Simulation summary

r²SCAN+rVV10 gives Mo₂C(101) on t-ZrO₂(101) (remark: this method failed a lab check: work of separation) a separation work of 1.90 J/m². r²SCAN+rVV10 gives BaAgP(0001) on Bi₂O₂Te(103) a separation work of 0.73 J/m² and a shortest distance across the interface of 2.53 angstrom. r²SCAN+rVV10 predicts that AlGaN₂(100) [wurtzite (11-20)] on AlInN₂(010) [wurtzite (10-10)] has a separation work of 1.90 J/m², a shortest distance across the interface of 1.60 angstrom and an interface dipole (ID) of -0.04 eV. r²SCAN+rVV10 gives NiTe₂(0001) on CaCO₃(0001) (remark: this method failed a lab check: work of separation) a separation work of 0.251 J/m². r²SCAN+rVV10 gives Fm-3m PbTe(100) on P-4m2 InGaSb2(100) [zincblende (110)] a separation work of 0.37 J/m² and a shortest distance across the interface of 2.84 angstrom. r²SCAN+rVV10 predicts that Mg₂Ge(111) on Rb₂PtCl₆(111) has a separation work of 0.622 J/m² and a shortest distance across the interface of 2.31 angstrom. r²SCAN+rVV10 predicts that I-42m Cu2ZnSiTe4(001) on R-3m RbDyO2(0001) has a separation work of 0.25 J/m², a shortest distance across the interface of 3.78 angstrom and an interface dipole (ID) of 2.20 eV. r²SCAN+rVV10 gives LiOH(001) on LiZnN(110), fit 2 a separation work of 0.685 J/m², a shortest distance across the interface of 1.52 angstrom and an interface dipole (ID) of -2.19 eV. r²SCAN+rVV10 predicts that hexagonal NbN(101̄0) on cubic HfO₂(111) (remark: this method failed a lab check: work of separation) has a separation work of 1.69 J/m². r²SCAN+rVV10 predicts that AlSb(110) on Sr₃V₂O₈(011̄2) has a separation work of 0.876 J/m², a shortest distance across the interface of 1.77 angstrom and an interface dipole (ID) of 1.45 eV. r²SCAN+rVV10 gives CaO(100) on Bi₁₂SiO₂₀(100) a separation work of 0.787 J/m², a shortest distance across the interface of 2.26 angstrom and an interface dipole (ID) of -1.54 eV. r²SCAN+rVV10 predicts that SrGa₄(112) on Li₃NbO₄(110) (remark: this method failed a lab check: work of separation) has a separation work of 0.70 J/m².